DFT results

r²SCAN run on BaCrS2 in P4/nmm finished: ρ_calc = 4.32 g/cm3, signed distance to the hull of all other phases (positive above) = 13 meV/atom, cohesive energy = 4.52 eV/atom
r²SCAN+rVV10 run on CsSiBr3 in Pmn2_1 finished: ρ_calc = 3.61 g/cm3, cohesive energy = 3.13 eV/atom
r²SCAN run on Mg2Rh4Sn3 in R-3m finished: ρ_calc = 8.78 g/cm3, cohesive energy = 4.50 eV/atom, total DOS at the Fermi energy = 0.23 per eV per atom
GGA-PBE run on Y2MgGe2 in P4/mbm finished: ρ_calc = 5.12 g/cm3, signed distance to the hull of all other phases (positive above) = -45 meV/atom, cohesive energy = 4.27 eV/atom, total DOS at the Fermi energy = 0.30 per eV per atom
GGA-PBE run on Ac2Cu in I4/mmm finished: ρ_calc = 8.51 g/cm3, signed distance to the hull of all other phases (positive above) = 62 meV/atom, cohesive energy = 3.67 eV/atom, total DOS at the Fermi energy = 1.28 per eV per atom
r²SCAN+D4 run on Si2(CN2)N2 in Aea2 finished: ρ_calc = 2.25 g/cm3, signed distance to the hull of all other phases (positive above) = 99 meV/atom
r²SCAN run on Ba2Mn2BiAs3 in Imm2 finished: ρ_calc = 6.21 g/cm3, signed distance to the hull of all other phases (positive above) = 25 meV/atom, cohesive energy = 3.61 eV/atom
r²SCAN+rVV10 run on Tm2Zr2O5Te2 in I4/mmm finished: ρ_calc = 6.67 g/cm3, signed distance to the hull of all other phases (positive above) = 119 meV/atom
r²SCAN run on Li5Cu5Zn6Ga4 in I-4 finished: ρ_calc = 6.57 g/cm3, signed distance to the hull of all other phases (positive above) = 28 meV/atom, cohesive energy = 2.59 eV/atom, total DOS at the Fermi energy = 0.21 per eV per atom
r²SCAN+D4 run on LiHfZr3Cl4 in R-3m finished: ρ_calc = 5.25 g/cm3, signed distance to the hull of all other phases (positive above) = 157 meV/atom, total DOS at the Fermi energy = 0.49 per eV per atom
r²SCAN run on BaY2F8 in C2/m finished: ρ_calc = 5.04 g/cm3, cohesive energy = 6.01 eV/atom [experiment: density = 4.97 g/cm³ (monoclinic, single crystal)]
GGA-PBE run on LiZr2In3 in P4/mmm finished: ρ_calc = 7.06 g/cm3, signed distance to the hull of all other phases (positive above) = -3 meV/atom, cohesive energy = 3.81 eV/atom, total DOS at the Fermi energy = 0.51 per eV per atom
r²SCAN run on Pd9B in P-1 finished: ρ_calc = 11.25 g/cm3, signed distance to the hull of all other phases (positive above) = 9 meV/atom, cohesive energy = 4.44 eV/atom, total DOS at the Fermi energy = 1.09 per eV per atom
r²SCAN run on HfO2 in P-3m1 finished: ρ_calc = 8.00 g/cm3, cohesive energy = 7.52 eV/atom [experiment: HfO2 (phase not stated): cohesive energy = 7.815 eV per atom (heats of formation); HfO2 (tetragonal, P42/nmc): density = 10.1 g/cm³]
r²SCAN+rVV10 run on Ba4Al11Sn12 in I-43m finished: ρ_calc = 4.85 g/cm3, signed distance to the hull of all other phases (positive above) = 74 meV/atom, cohesive energy = 3.64 eV/atom, total DOS at the Fermi energy = 0.52 per eV per atom
r²SCAN run on KTlBr2 in P4/mmm finished: ρ_calc = 4.56 g/cm3, signed distance to the hull of all other phases (positive above) = 0 meV/atom, cohesive energy = 2.88 eV/atom
GGA-PBEsol run on BaSr in Pm-3m finished: ρ_calc = 3.396 g/cm3, mean nearest-neighbour distance = 4.149 Å, mean Ba–neighbor distance (8 nearest neighbors) = 4.149 Å, mean Sr–neighbor distance (8 nearest neighbors) = 4.149 Å
r²SCAN+U run on SrV2(P2)(PO4)2 in C2/m finished: ρ_calc = 3.14 g/cm3, signed distance to the hull of all other phases (positive above) = 286 meV/atom
GGA-PBE run on TiCrCo2 in Fm-3m finished: ρ_calc = 7.23 g/cm3, signed distance to the hull of all other phases (positive above) = 92 meV/atom, cohesive energy = 5.01 eV/atom, total DOS at the Fermi energy = 0.60 per eV per atom
r²SCAN+D4 run on ScOI in Pmmn finished: ρ_calc = 4.48 g/cm3, signed distance to the hull of all other phases (positive above) = 23 meV/atom
r²SCAN run on Na2MgGe5 in P1 finished: ρ_calc = 4.05 g/cm3, cohesive energy = 2.98 eV/atom, total DOS at the Fermi energy = 0.037 per eV per atom
r²SCAN run on tetragonal RbCrF3 perovskite finished: ρ_calc = 4.23 g/cm3, cohesive energy = 4.26 eV/atom
r²SCAN run on KZnGe in P6_3/mmc finished: ρ_calc = 3.55 g/cm3, cohesive energy = 2.14 eV/atom, total DOS at the Fermi energy = 0.45 per eV per atom
r²SCAN+rVV10 run on LiSrPo3 in C222_1 finished: ρ_calc = 7.28 g/cm3, signed distance to the hull of all other phases (positive above) = 128 meV/atom, cohesive energy = 3.06 eV/atom, total DOS at the Fermi energy = 0.48 per eV per atom
r²SCAN run on LiPF6 in R-3 finished: ρ_calc = 2.95 g/cm3, signed distance to the hull of all other phases (positive above) = -73 meV/atom, cohesive energy = 4.24 eV/atom [experiment: density = 2.84 g/cm³]
r²SCAN run on Mg4CdIn in Amm2 finished: ρ_calc = 4.10 g/cm3, cohesive energy = 1.81 eV/atom, total DOS at the Fermi energy = 0.377 per eV per atom
GGA-PBE run on YMg3 in R-3m finished: ρ_calc = 2.65 g/cm3, cohesive energy = 2.25 eV/atom, total DOS at the Fermi energy = 0.91 per eV per atom
GGA-PBE run on Li6Sn in R-3m finished: ρ_calc = 2.04 g/cm3, cohesive energy = 2.08 eV/atom, total DOS at the Fermi energy = 0.33 per eV per atom
r²SCAN run on Th3SnC in Pm-3m finished: ρ_calc = 10.51 g/cm3, signed distance to the hull of all other phases (positive above) = 72 meV/atom, cohesive energy = 6.19 eV/atom, total DOS at the Fermi energy = 0.81 per eV per atom
r²SCAN+rVV10 run on BaMn2Sb2 in I4/mmm finished: ρ_calc = 5.91 g/cm3, signed distance to the hull of all other phases (positive above) = -92 meV/atom, cohesive energy = 3.69 eV/atom
r²SCAN run on LiScZrO4 in Pca2_1 finished: ρ_calc = 4.20 g/cm3, signed distance to the hull of all other phases (positive above) = 82 meV/atom, cohesive energy = 6.61 eV/atom
r²SCAN run on RaBeO2 in Cmce finished: ρ_calc = 7.93 g/cm3, cohesive energy = 5.53 eV/atom